| crystal | symmetry | method | result |
|---|---|---|---|
| rhodium germanide (Rh$_2$Ge) | Fm$\bar{3}$m, No. 225 | GGA-PBEsol | volume of the unit cell (Z = 4) 183.1 Å³ |
| intermetallic W$_4$Cu | I4/m, No. 87 | PET-OMAD-S (machine-learned potential) | unit cell volume 150.6 Å³; number of atoms in the cell 10; volume per atom 15.06 Å³ |
| VB | R-3m | r²SCAN | volume of the unit cell (hexagonal axes) 114.6 Å³; number of formula units Z 6; volume per atom 9.550 Å³ |
| scandium iron zinc germanide (Sc$_2$FeZn$_4$Ge$_2$) | I4/mmm, No. 139 | r²SCAN | cell volume V 304.3 Å³; number of formula units Z 2; volume per atom 16.90 Å³ |
| intermetallic InCu$_2$ | P6/mmm, No. 191 | r²SCAN | volume of the unit cell 44.64 Å³; number of atoms in the cell 3 |
| yttrium bismuth chloride (YBiCl$_6$) | R3, No. 146 | r²SCAN | volume of the conventional unit cell (hexagonal axes, Z = 3) 786.0 Å³ |
| rubidium cerium oxide (Rb$_2$CeO$_3$) | C2/m, No. 12 | r2SCAN+rVV10 | unit cell volume 452.4 Å³; number of atoms in the cell 24 |
| scandium gallium nitride (Sc$_3$GaN$_4$) | R$\bar{3}$m, No. 166 | PET-MAD-S 1.6 (machine-learned potential) | conventional cell volume (hexagonal axes) 258.7 Å³; number of formula units Z 3 |
| zirconium iron germanide (ZrFe$_6$Ge$_4$) | R$\bar{3}$m, No. 166 | r²SCAN | conventional cell volume (hexagonal axes) 450.8 Å³; number of formula units Z 3 |
| palladium telluride (PdTe$_4$) | Pmna, No. 53 | r2SCAN+rVV10 | cell volume 281.1 Å³; number of formula units Z 2 |
| hcp Sr | P63/mmc | AM05 | unit cell volume 107.8 Å³; number of atoms in the cell 2; volume per atom 53.92 Å³ |
| carbon disulfide (CS$_2$) | Pnma, No. 62 | r2SCAN+rVV10 | unit cell volume (Z = 4) 305.6 Å³ |
| intermetallic Ni$_3$PdIn$_8$ | Pm$\bar{3}$m, No. 221 | SCAN+rVV10 | cell volume 235.2 Å³; number of atoms in the cell 12; volume per atom 19.60 Å³ |
| intermetallic Zn$_5$Al$_3$ | F222, No. 22 | DFT-LDA | unit cell volume 463.4 Å³; number of formula units Z 4; volume per atom 14.48 Å³ |
| Sb$_2$RuAlO$_6$ | C2/m, No. 12 | PW91 | cell volume V 242.3 Å³; number of formula units Z 2 |
| Cu$_2$Cd$_3$O$_4$Cl$_2$ | I4/mmm, No. 139 | r²SCAN | unit cell volume (22 atoms) 305.1 Å³ |